Simulation summary

Within PBE, Li2SnF6 [P-31m] is found to have a unit cell volume (9 atoms) of 101.6 Å³.
Within mBEEF, Ga2Al2N3P [Cmm2] is found to have a unit cell volume (16 atoms) of 206.1 Å³ and a volume per atom of 12.88 Å³.
Within PBEsol, TiSi3Ru4 [Im-3m] is found to have a unit cell volume (16 atoms) of 202.0 Å³ and a volume per atom of 12.62 Å³.
Within PBEsol, Zn [Fmmm] is found to have a unit cell volume of 58.36 Å³, a number of atoms in the cell of 4 and a volume per atom of 14.59 Å³.
Within rev-vdW-DF2, herzenbergite (SnS) is found to have a unit cell volume (8 atoms) of 197.0 Å³.
TiAl2 [Cmmm] was studied in revTPSS, where its unit cell volume (12 atoms) equals 186.7 Å³.
Within r2SCAN, orthorhombic Ag3Sn is found to have a unit cell volume (Z = 2) of 150.7 Å³.
Within r2SCAN, Ta4CdC2As [P-6m2] is found to have a unit cell volume of 119.7 Å³ and a number of formula units Z of 1.
Within r2SCAN+rVV10, LaIrIn2Te [P4/mmm] is found to have a unit cell volume of 143.5 Å³ and a number of atoms in the cell of 5.
W5Mo4S30 [P3] was studied in HSE06+D3, where its unit cell volume equals 830.7 Å³ and its number of atoms in the cell equals 39.
Within r2SCAN+rVV10, LiBeB [P21/m] is found to have a unit cell volume (Z = 2) of 63.06 Å³ and a volume per atom of 10.51 Å³.
AgNaO [P4/mmm] was studied in PBE, where its unit cell volume equals 48.82 Å³ and its number of atoms in the cell equals 3.
MgSrCaFeO6 [F-43m] was studied in PBEsol, where its unit cell volume (40 atoms) equals 495.1 Å³ and its volume per atom equals 12.38 Å³.
HfNi2B2 [I4/mmm] was studied in r2SCAN, where its unit cell volume equals 101.0 Å³ and its number of atoms in the cell equals 10.
LaNbS3 [Pnma] was studied in r2SCAN+rVV10, where its unit cell volume (20 atoms) equals 431.0 Å³ and its volume per atom equals 21.55 Å³.
Within HSE06, Ba2NbMoO6 [R-3m] is found to have a unit cell volume (hexagonal axes) of 820.8 Å³, a number of formula units Z of 6 and a volume per atom of 13.68 Å³.
Within r2SCAN, ordered Na0.5Li0.5RaAgAs2 [C222] is found to have a unit cell volume of 492.2 Å³ and a number of atoms in the cell of 20.
Within LDA, InGaN2 [P3m1] is found to have a unit cell volume of 52.85 Å³ and a number of formula units Z of 1.
Within PET-OMAD-S (machine-learned potential), NaNCO [Cmcm] is found to have a unit cell volume (Z = 4) of 232.0 Å³.
MgAuF4 [P21/c] was studied in r2SCAN, where its unit cell volume equals 148.6 Å³ and its number of formula units Z equals 2.
Bi2Te3 [R-3m] was studied in r2SCAN+D4, where its unit cell volume (hexagonal axes) equals 529.5 Å³, its number of atoms in the cell equals 15 and its volume per atom equals 35.30 Å³.
RbNb3Mo2O14 [Imm2] was studied in HSE06, where its unit cell volume equals 1121 Å³ and its number of atoms in the cell equals 80.
Within PBE+D3(BJ), AuGa3 [P63/mmc] is found to have a unit cell volume (8 atoms) of 143.7 Å³.
ZrVRu2 [Fm-3m] was studied in AM05, where its unit cell volume equals 239.2 Å³ and its number of formula units Z equals 4.
Within PBEsol, TiCuB [R3m] is found to have a unit cell volume (hexagonal axes, 18 atoms) of 204.8 Å³ and a volume per atom of 11.38 Å³.
Within HSE06, MgAlNO [Pmc21] is found to have a unit cell volume of 88.57 Å³ and a number of atoms in the cell of 8.
anatase HfO2 was studied in optB88-vdW, where its unit cell volume equals 170.6 Å³ and its number of formula units Z equals 4.
Within r2SCAN+rVV10, Mg2Hg7Se2S7 [Imm2] is found to have a unit cell volume (Z = 2) of 919.8 Å³.
MnFeGe2 [P21] was studied in PBE, where its unit cell volume equals 104.6 Å³, its number of atoms in the cell equals 8 and its volume per atom equals 13.08 Å³.
Within r2SCAN, NaCu(CN)2 [P63/mmc] is found to have a unit cell volume of 196.8 Å³ and a number of formula units Z of 2.
NaBO2 [R-3c] was studied in PET-OMat (a learned potential that was trained on PBE), at its own relaxed structure and not DFT's, where its unit cell volume (hexagonal axes, Z = 18) equals 821.5 Å³.
LiAgV2O4 [P2/m] was studied in PET-OMat-S (machine-learned potential), where its unit cell volume equals 99.73 Å³ and its number of formula units Z equals 1.